Calculated properties

r2SCAN meta-GGA gives SnCdP14 (space group Pnma) an electron effective mass m_e* along the b direction of 0.58 mₑ, an electron effective mass along the c axis of 1.8 mₑ and a m_e*[100] of 4.1 mₑ. r2SCAN+rVV10 gives EuFr2Br4 (space group I4/mmm) an electron effective mass in the ab plane of 0.35 mₑ and an electron effective mass along the c axis of 0.36 mₑ. r2SCAN meta-GGA gives NaNpO5P (space group C2/c) an electron effective mass m_e* at 2° from c of 1.6 mₑ, an electron effective mass m_e* along the b direction of 30 mₑ and an effective electron mass at 2° to the a* axis of 39 mₑ. r2SCAN meta-GGA gives Ru2AuO3F6 (space group Cm) an electron effective mass m_e* along the b direction of 0.85 mₑ, an electron effective mass at 17° from the normal to the ab plane of 0.88 mₑ and an effective electron mass at 17° to the a direction of 9.5 mₑ. r2SCAN+U gives MnSO4·H2O (space group C2/c) an electron effective mass along an axis tilted 14 degrees from [10−1] of 0.51 mₑ, an electron effective mass along an axis tilted 7 degrees from [101] of 0.53 mₑ and an electron effective mass m_e* along the b direction of 0.54 mₑ. r2SCAN meta-GGA predicts that LaNd3O6 (space group R-3) has an electron effective mass in the ab plane of 0.53 mₑ and an electron effective mass along the c axis of 0.45 mₑ. r2SCAN+rVV10 predicts that uranium oxytribromide (space group P4_2/mnm) has an electron effective mass in the ab plane of 28 mₑ. r2SCAN+rVV10 gives C6H10O5 (space group P2_1) an electron effective mass m_e* along the b direction of 8.6 mₑ, an electron effective mass at 8° from the normal to the ab plane of 8.7 mₑ and an effective electron mass at 8° to the a direction of 32 mₑ.